Calculated properties

* Co3Al2B2 (Cmmm): DFT (r2SCAN) spin-spiral energy gain over the lowest collinear state 0.0 meV per magnetic atom, departure from collinearity between the closest mutually rotated neighbouring moments in the spiral 0.00 °, magnitude of the spin-spiral wave vector q 0 ° per nm
* monoclinic Ga2S3 (Cc): DFT (r2SCAN) single-crystal elastic constant C44 26.1 GPa, single-crystal elastic constant C55 24.8 GPa, single-crystal elastic constant C66 28.8 GPa, single-crystal elastic constant C15 8.8 GPa, single-crystal elastic constant C25 -10.4 GPa, single-crystal elastic constant C35 -4.0 GPa